Formula, Space group, Method, Remark, Result
BaAgAuS2, #67, r2SCAN+SOC, -, unit cell volume 466.2 Å³; number of atoms in the cell 20
TiAu2Zn, #123, r²SCAN, -, volume of the conventional unit cell 65.20 Å³; number of formula units Z 1
NbNi2Ga, #123, SevenNet-0 (machine-learned potential), -, cell volume V (4 atoms) 52.67 Å³
HfZr2N2, #10, PET-MAD-S 1.6 (machine-learned potential), -, conventional cell volume 144.3 Å³; number of formula units Z 2; volume per atom 14.43 Å³
MgZnO2, #156, GGA-PBE, -, cell volume V 147.4 Å³; number of formula units Z 3
KLi2LaF6, #123, r²SCAN, -, unit cell volume 116.6 Å³; number of formula units Z 1
CaGaAlSe4, Ama2, r2SCAN+rVV10, -, cell volume V (Z = 4) 697.2 Å³; volume per atom 24.90 Å³
BaFe2Si, #194, HISS, doubtful: the cell isn't fully relaxed, volume of the unit cell (8 atoms) 183.4 Å³
VMo2N3, #155, r²SCAN, -, unit cell volume (hexagonal axes) 172.9 Å³; number of formula units Z 3
YRu2P2, Fmmm, PET-OMat-S (machine-learned potential), -, cell volume (20 atoms) 314.0 Å³
Pb2ZrTiO6, I4mm, GGA-PBE, -, cell volume V (20 atoms) 292.5 Å³
RuCoNiCu2Al5, Amm2, HSE, -, unit cell volume 253.1 Å³; number of atoms in the cell 20
Cs2ZrSe3, #63, r2SCAN+rVV10, -, unit cell volume 883.4 Å³; number of formula units Z 4
Cd2Co3O8, #12, r²SCAN, -, cell volume 280.3 Å³; number of atoms in the cell 26
PbNi2F9, C2, r2SCAN+U, -, unit cell volume (48 atoms) 603.4 Å³; volume per atom 12.57 Å³
Fe4RuIrAl6, #139, GGA-PBEsol, -, unit cell volume (24 atoms) 291.4 Å³
Sc2Rh12P7, #174, r²SCAN, -, unit cell volume 295.5 Å³; number of atoms in the cell 21
KNa2TaO4, P2/c, r²SCAN, -, volume of the conventional unit cell 226.6 Å³; number of formula units Z 2
Ta4Mo3, #12, GGA-PBEsol, -, cell volume V (Z = 2) 231.6 Å³; volume per atom 16.54 Å³
SrInSnH, #156, LDA, -, volume of the unit cell (Z = 1) 91.39 Å³
Hf2ZrSnO8, #25, GGA-PBEsol, -, conventional cell volume (12 atoms) 132.9 Å³
ZnCdS2, P4/mmm, GGA-PBEsol, -, volume of the conventional unit cell 71.92 Å³; number of atoms in the cell 4; volume per atom 17.98 Å³
CdS2O7, C2, r²SCAN, -, unit cell volume 278.2 Å³; number of formula units Z 2; volume per atom 13.91 Å³
Zr2NS, #194, r²SCAN, -, volume of the unit cell (Z = 2) 120.0 Å³